Task: estimate the r2SCAN result for Ce₂TaMoN₆ (P2₁/c).
Answer: ε2^inter(3 eV) 11 and ε2^inter(5 eV) 8.4

Task: estimate the r2SCAN result for La₂ZnS₄ (P2₁/m).
Answer: computed minimum direct band gap 1.30 eV